a-Zn-In-Sn-O (cation ratio Zn:In:Sn = 55:37:8) | r2SCAN+rVV10 (remark: a learned potential made the glass; this method failed its lab check; its conductivities tend to be low) | AF thermal conductivity at 100 K: 0.452 W/m-K | AF thermal conductivity at 150 K: 0.584 W/m-K | AF thermal conductivity at 200 K: 0.673 W/m-K | AF thermal conductivity at 250 K: 0.733 W/m-K | AF thermal conductivity at 400 K: 0.823 W/m-K | AF thermal conductivity at 500 K: 0.849 W/m-K
a-Ge–Sb–Se (9 at.% Ge, 17 at.% Sb and 74 at.% Se) | r2SCAN+rVV10 (remark: a learned potential made the glass; this method failed its lab check; its conductivities tend to be low) | AF thermal conductivity at 600 K: 0.140 W/m-K
amorphous As16In8Te76 | r2SCAN+rVV10 (remark: a learned potential made the glass; this method failed its lab check; its conductivities tend to be low) | AF thermal conductivity at 100 K: 0.121 W/m-K | AF thermal conductivity at 150 K: 0.125 W/m-K | AF thermal conductivity at 200 K: 0.126 W/m-K | AF thermal conductivity at 250 K: 0.127 W/m-K | AF thermal conductivity at 400 K: 0.128 W/m-K | AF thermal conductivity at 500 K: 0.128 W/m-K
a-Si-Al-O-N (cation ratio Si:Al = 79:21, N/(N+O) = 0.7) | r2SCAN+rVV10 (remark: a learned potential made the glass; this method failed its lab check; its conductivities tend to be low) | AF thermal conductivity at 600 K: 1.62 W/m-K